Simulation summary

MnAlSi (Fdd2) by PBE → formation energy per atom -0.4 eV/atom
BaGe2 (No. 63) by r²SCAN → formation energy per atom -0.3 eV/atom
BaB2C6 (No. 42) by r²SCAN → formation energy per atom -0.2 eV/atom
BeZnS2 (P-4m2) by r²SCAN → formation energy per atom -1.1 eV/atom
Cu2CoRhO4 (C2/m) by PBEsol → formation energy per atom -0.8 eV/atom
CuAlCl4 (No. 112) by r²SCAN → formation energy per atom -1.4 eV/atom
BiIrTe (No. 31) by PBEsol → formation energy per atom -0.2 eV/atom
Zn2Ni3AlO8 (No. 2) by r²SCAN+U → formation energy per atom -1.7 eV/atom